Calculated properties

DFT-LDA predicts that a neutral Cu vacancy (next to 4 Al, 3 Cu and 4 Ir) in Ir2Cu3Al3 (P3m1) (32-atom cell) has a DOS within ~0.4 eV of EF of 0.380 states/eV per atom.
MVS gives Ag2 Au1 Rh1 (Cmmm) a DOS within ~0.4 eV of EF of 0.643 states/eV per atom, a spin polarisation near the Fermi level of -47.31 % and a max. atomic spin moment ms of 0.899 μB.
GGA-PBEsol predicts that neutral antisite Ga on the Co sublattice (GaCo) in Co2 Ga1 Y2 (P4/mbm) (30-atom supercell) (remark: doubtful: it relaxed to a cell whose proportions differ from the given one's by over 8%) has a DOS within ~0.4 eV of EF of 0.921 states/eV per atom, a spin polarisation near the Fermi level of -8.19 %, a total spin magnetic moment of the cell of 2.564 μB and a max. atomic spin moment ms of 0.602 μB.
r²SCAN predicts that a Si-for-Ge substitution (SiGe) in Co7 Ge6 Ti4 (Im-3m) (site fraction 1/12) has a DOS within ~0.4 eV of EF of 0.728 states/eV per atom.
GGA-PBEsol predicts that a Sr-for-Ca substitution (SrCa) in Ca1 Ge1 Pt1 (P213) (site fraction 1/8) has a DOS within ~0.4 eV of EF of 0.322 states/eV per atom.
r²SCAN+rVV10 predicts that Al3 B5 N5 P3 (P3m1) has a DOS within ~0.4 eV of EF of 0.280 states/eV per atom.
optB88-vdW predicts that a neutral native Al interstitial (Al_i) in Al3 C3 Hf4 Nb2 (C2/c) (24-atom supercell) has a DOS within ~0.4 eV of EF of 0.352 states/eV per atom.
SG4 gives a neutral Ge vacancy (VGe) (next to 2 Ge and 2 Sn) in ordered Sn0.5Ge0.5 (Cm) (36-atom supercell) a DOS within ~0.4 eV of EF of 0.242 states/eV per atom.
r²SCAN+rVV10 gives Ta2 Te8 V1 W1 (P3m1) (remark: doubtful: the cells may be in different spin or electronic states, so their differences needn't come from the stated change) a DOS within ~0.4 eV of EF of 0.459 states/eV per atom and a spin polarisation near the Fermi level of 8.91 %.
r²SCAN+SOC gives Sc substituting for Zr in Hf2ZrNbN4 (R-3m) (1 in 4) (remark: doubtful) a DOS within ~0.4 eV of EF of 0.341 states/eV per atom.
HSE gives Al5 Mo2 Ni1 (P4/mmm) a DOS within ~0.4 eV of EF of 0.370 states/eV per atom.
HSE predicts that a Fe-for-Ni substitution (FeNi) in B2 C1 Ni2 Yb1 (I4/mmm) (10% Fe-doped) has a DOS within ~0.4 eV of EF of 0.296 states/eV per atom.
PBEsol+SOC predicts that In1 Pu1 (P4/mmm) has a DOS within ~0.4 eV of EF of 2.167 states/eV per atom, a max. atomic spin moment ms of 5.037 μB and a maximum absolute m_orb over all atomic sites of 2.014 μB.
r²SCAN gives Ga3 Mn2 (P-3m1) (FM) a DOS within ~0.4 eV of EF of 0.604 states/eV per atom, a spin polarisation near the Fermi level of -48.44 % and a max. atomic spin moment ms of 2.892 μB.
GGA-PBEsol gives Nb15 Ti1 (Pm-3m) (biaxially strained by +0.8% in the (110) plane) a DOS within ~0.4 eV of EF of 1.428 states/eV per atom, a strain energy per atom of 0.619 meV atom⁻¹ and a direction-averaged in-plane stress σip (positive for tension) of 0.858 GPa.
GGA-PBEsol predicts that V substituting for Ta (next to 7 Mo and 7 Ta) in Ta3Mo2 (R-3m) (1 in 21) has a DOS within ~0.4 eV of EF of 0.768 states/eV per atom.
GGA-PBEsol predicts that Ir10 Ta1 Ti1 (Pmmm) (biaxially strained by +1% in the (001) plane) has a DOS within ~0.4 eV of EF of 0.757 states/eV per atom, a strain energy per atom of 4.863 meV atom⁻¹ and a direction-averaged in-plane stress σip (positive for tension) of 5.698 GPa.
SOGGA predicts that Ag1 Ba4 Cu1 O8 (Cmmm) has a DOS within ~0.4 eV of EF of 0.670 states/eV per atom.
r²SCAN gives a neutral C vacancy (VC) (next to 4 Nb and 2 Ta) in ordered Ta0.25Nb0.75C (Pm-3m) (32-atom supercell) a DOS within ~0.4 eV of EF of 0.359 states/eV per atom.
DFT-LDA gives a neutral Zr vacancy in Zr2VAl3 (R-3m) (24-atom cell) a DOS within ~0.4 eV of EF of 0.805 states/eV per atom, a total spin magnetic moment of the cell of 0.000 μB and a max. atomic spin moment ms of 0.000 μB.
GGA-PBEsol gives neutral interstitial H (H_i) in Co1 Mo1 Ni2 (I4/mmm) (36-atom supercell) a DOS within ~0.4 eV of EF of 1.002 states/eV per atom.
DFT-LDA predicts that Ag1 W3 (Pm-3m) has a DOS within ~0.4 eV of EF of 0.566 states/eV per atom.
r²SCAN predicts that Al2 Ga1 Hf1 Ti1 W1 (Cm) (1/1 superlattice) has a DOS within ~0.4 eV of EF of 0.586 states/eV per atom.
r²SCAN+SOC predicts that a neutral Ta vacancy (VTa) in Al2 C4 Ta1 Ti5 (P-3m1) (48-atom supercell) has a DOS within ~0.4 eV of EF of 0.264 states/eV per atom.
GGA-PBEsol gives Ag2AlInSe4 (Pm) (1 + 1 superlattice) a DOS within ~0.4 eV of EF of 0.075 states/eV per atom.
EV93 predicts that Cu3 Si1 Te4 (I-42m) has a DOS within ~0.4 eV of EF of 0.461 states/eV per atom.
r²SCAN predicts that a neutral Pt vacancy (VPt) in Pt1 Sn1 Ti6 (Pm-3) (32-atom supercell) has a DOS within ~0.4 eV of EF of 1.138 states/eV per atom.
r²SCAN gives an Al-for-Fe substitution (AlFe) in Fe1 Ta3 W2 (P4/mmm) (site fraction 1/4) a DOS within ~0.4 eV of EF of 0.668 states/eV per atom, a spin polarisation near the Fermi level of 10.27 %, a total spin magnetic moment of the cell of 3.241 μB and a max. atomic spin moment ms of 2.109 μB.
r²SCAN predicts that Ru substituting for Fe in Co2FeAl (Fm-3m) (1 in 8) has a DOS within ~0.4 eV of EF of 0.349 states/eV per atom, a spin polarisation near the Fermi level of 6.48 %, a total spin magnetic moment of the cell of 40.07 μB and a max. atomic spin moment ms of 2.964 μB.
HSE gives Ta2VCN2 (Ama2) a DOS within ~0.4 eV of EF of 0.197 states/eV per atom.
r²SCAN gives CaMgAg2Zn (F222) a DOS within ~0.4 eV of EF of 0.437 states/eV per atom and a Γ-point frequency of the computational cell's topmost phonon branch of 236.1 1/cm.
HSE gives Cu4 Ga2 Ni1 Pt5 (C2/m) (pressure: 12 GPa) a DOS within ~0.4 eV of EF of 0.255 states/eV per atom.